Computed values

According to HSE06, LuInSe2 (Amm2) has a conventional cell volume of 189.2 Å³ and a number of formula units Z of 2. According to LDA, Pt3Au (Cmmm) has a unit cell volume (Z = 2) of 121.7 Å³. At the HSE06 level, CsLiWO4 (I-4) shows a unit cell volume (Z = 2) of 294.1 Å³ and a volume per atom of 21.00 Å³. At the PET-OMat-S (machine-learned potential) level, GaInNSb (P4/mmm) shows a volume of the conventional unit cell of 76.15 Å³ and a number of formula units Z of 1. According to r2SCAN+rVV10, Ca2MgTe3 (P63/mmc) has a unit cell volume (Z = 2) of 360.0 Å³. According to PET-OMat-S (machine-learned potential), Mg2Cd3S5 (I-4m2) has a unit-cell volume of 497.7 Å³, a number of atoms in the cell of 20 and a volume per atom of 24.89 Å³. At the r2SCAN+D3(BJ) level, AgCCsSi (Ama2) (remark: doubtful: it relaxed to a cell whose proportions differ from the given one's by over 8%) shows a conventional cell volume (16 atoms) of 556.9 Å³ and a volume per atom of 34.81 Å³. According to EAM (force field), Ag2Al (Fm-3m) has a cell volume V (Z = 4) of 233.6 Å³. At the PW91 level, silicon carbide (P-6m2) shows a conventional cell volume (Z = 1) of 18.76 Å³. At the PBE level, Ge3N8Sn3 (Pm) shows a unit cell volume (14 atoms) of 208.0 Å³ and a volume per atom of 14.86 Å³. At the r²SCAN level, PrPt4B (P6/mmm) shows a unit cell volume of 199.1 Å³ and a number of atoms in the cell of 12. At the MACE-MPA-0 (machine-learned potential) level, Hf4PtSi3 (Pm) shows a conventional cell volume (Z = 1) of 141.1 Å³. According to HSE06+D3, PdS6Zr2 (P-1) has a conventional cell volume (Z = 1) of 189.5 Å³ and a volume per atom of 21.05 Å³. At the r²SCAN level, Mo2O5Sr2 (Pbam) shows a unit cell volume (72 atoms) of 1097 Å³ and a volume per atom of 15.23 Å³. According to PBEsol, Al6TaV (Cmmm) has a cell volume of 241.1 Å³ and a number of formula units Z of 2. At the r²SCAN level, Mg2HfNi9 (R-3m) shows a unit cell volume (hexagonal axes) of 451.4 Å³ and a number of atoms in the cell of 36. According to rVV10, fcc copper has a volume of the unit cell (4 atoms) of 48.48 Å³. At the r²SCAN level, hexagonal yttrium oxysulphide (P-3m1) shows a unit cell volume (Z = 1) of 82.25 Å³. At the LDA level, Cl6InSeTl (I-4) shows a volume of the conventional unit cell of 432.1 Å³, a number of atoms in the cell of 18 and a volume per atom of 24.01 Å³. According to PBEsol+U, HfO2 (P42/nmc) has a cell volume of 64.93 Å³, a number of formula units Z of 2 and a volume per atom of 10.82 Å³. At the r²SCAN level, Ba3GaO5 (I4/mcm) shows a unit-cell volume (36 atoms) of 620.3 Å³ and a volume per atom of 17.23 Å³. At the r2SCAN+rVV10 level, lanthanum monotelluride (P63/mmc) shows a unit cell volume (Z = 2) of 138.4 Å³. According to PET-OMat-S (machine-learned potential), AlBa4Ca8Pb3 (Cm) has a cell volume V of 1300 Å³ and a number of formula units Z of 2. At the PBEsol level, ruthenium metal (Fm-3m) shows a volume of the unit cell (4 atoms) of 53.42 Å³.